[r2SCAN meta-GGA] monoclinic In2Ti3S8 (No. 12): formation energy relative to the convex hull = 64 meV/atom, E_coh = 4.48 eV atom⁻¹, DOS at EF = 0.08 per eV per atom, bare Sommerfeld coefficient = 2.5 mJ/(mol K²), calculated density = 3.77 g cm⁻³
[r2SCAN meta-GGA] pseudolyonsite (Cu3V2O8): isochoric heat capacity CV at T = 50 K = 38 J/(mol K), isochoric heat capacity CV at T = 100 K = 104 J/(mol K), isochoric heat capacity CV at T = 200 K = 194 J/(mol K), isochoric heat capacity CV at T = 298 K = 242 J/(mol K), isochoric heat capacity CV at T = 600 K = 296 J/(mol K), isochoric heat capacity CV at T = 1000 K = 313 J/(mol K)
[r2SCAN meta-GGA] CuFeSe2 (P-42m): isochoric heat capacity CV at T = 50 K = 34.0 J/(mol K), isochoric heat capacity CV at T = 100 K = 66.4 J/(mol K), isochoric heat capacity CV at T = 200 K = 88.8 J/(mol K), isochoric heat capacity CV at T = 298 K = 94.4 J/(mol K), isochoric heat capacity CV at T = 600 K = 98.4 J/(mol K), isochoric heat capacity CV at T = 1000 K = 99.2 J/(mol K)
[PBEsol+DMFT] monoclinic Y2CoSi2 (No. 12): Sommerfeld coefficient = 14.770 mJ/(mol K²)
[r2SCAN+U] trigonal FeGaTeO6 (No. 163): isochoric heat capacity CV at T = 50 K = 15.3 J/(mol K), isochoric heat capacity CV at T = 100 K = 53.1 J/(mol K), isochoric heat capacity CV at T = 200 K = 122.4 J/(mol K), isochoric heat capacity CV at T = 298 K = 162.9 J/(mol K), isochoric heat capacity CV at T = 600 K = 205.2 J/(mol K), isochoric heat capacity CV at T = 1000 K = 216.9 J/(mol K)
[r2SCAN meta-GGA] LaIrSiN (P4/nmm): formation energy relative to the convex hull = 0.0 meV/atom, E_coh = 6.54 eV atom⁻¹, DOS at EF = 0.26 per eV per atom, bare Sommerfeld coefficient = 2.48 mJ/(mol K²), calculated density = 9.35 g cm⁻³, formation enthalpy with spin-orbit coupling = -1.403 eV atom⁻¹
[r2SCAN+rVV10] amorphous Zn69W17Ga14 oxide (remark: a learned potential made the glass): vibrational entropy S_vib at room temperature = 2.74 k_B per atom, zero-point energy (ZPE) = 64.3 meV/atom
[r2SCAN meta-GGA] tetragonal PtAuSn4 (No. 123): formation energy relative to the convex hull = 42 meV/atom, E_coh = 3.92 eV atom⁻¹, DOS at EF = 0.39 per eV per atom, bare Sommerfeld coefficient = 5.52 mJ/(mol K²), calculated density = 9.99 g cm⁻³, formation enthalpy with spin-orbit coupling = -0.220 eV atom⁻¹
[r2SCAN meta-GGA] monoclinic Ti2Se3 (No. 12): formation energy relative to the convex hull = 35 meV/atom, E_coh = 4.71 eV atom⁻¹, DOS at EF = 0.47 per eV per atom, bare Sommerfeld coefficient = 5.50 mJ/(mol K²), calculated density = 5.35 g cm⁻³
[PBEsol+DMFT] tetragonal Ta4MoC4 (No. 87): Sommerfeld coefficient = 6.102 mJ/(mol K²)
[r2SCAN meta-GGA] monoclinic Cu5Au5In2 (No. 12): formation energy relative to the convex hull = 53 meV/atom, E_coh = 3.52 eV atom⁻¹, DOS at EF = 0.28 per eV per atom, bare Sommerfeld coefficient = 7.9 mJ/(mol K²), calculated density = 13.47 g cm⁻³, formation enthalpy with spin-orbit coupling = -0.081 eV atom⁻¹
[PBEsol+DMFT at 600 K with a fixed double counting] MgNi2P4 (Fddd): magnetic-ion contribution to the states at the poorer edge of the DMFT gap (0 if there is no gap or a wide band sets it) = 0.00 %, electronic heat capacity coefficient by DMFT = 9.66 mJ/(mol K²)